DFT results

Q: What does r²SCAN+D3(BJ) give for Rb₄Ag₂As₂SeS₇ (space group P1) (distant dopant pair)?
A: The defect pairing energy (negative when pairing is favourable) is -0.007 eV.

Task: estimate the SG4 result for Mo₂Al₂B₇C (space group Fmm2) (short dopant–dopant distance) (remark: doubtful: it includes the strain energy of another functional's geometry).
Answer: defect pairing energy (negative when pairing is favourable) 0.566 eV

Q: What does OFR2 give for Na₁₀Pd₅S₉O (space group P1) (distant dopant pair) (remark: doubtful: it includes the strain energy of another functional's geometry)?
A: The defect pairing energy (negative when pairing is favourable) is -0.044 eV.